Compound & Symmetry & Method & K$_{0}$ [GPa] \\
\hline
triclinic Cu$_{2}$InO$_{6}$Ru & No. 2 & DFT-r2SCAN & 124 \\
Ti2Ni4ZnAl & P-3m1 & DFT-HSE06 & 166 \\
cubic In$_{3}$Se$_{4}$ & No. 215 & r2SCAN+rVV10 & 30 \\
triclinic C$_{12}$H$_{12}$CdI$_{2}$N$_{6}$ & No. 2 & r2SCAN+rVV10 & 16 \\